Y4Sb2PS (No. 10) by r2SCAN+rVV10 -> bandwidth of hyperbolic dispersion 0.00 eV, interband ε_2 averaged over 800–2500 nm 3.3